DFT results

HISS predicts that a substitutional vanadium impurity at the zirconium site in Zr2PdAl3 (space group R-3m, No. 166) (1/8 substitution) has a DOS within ~0.4 eV of EF of 0.428 states/eV per atom, a spin polarization ratio near the Fermi energy of -4.02 %, a total magnetic moment per cell of 3.302 μ_B and a largest local magnetic moment (spin contribution) of 2.821 μ_B.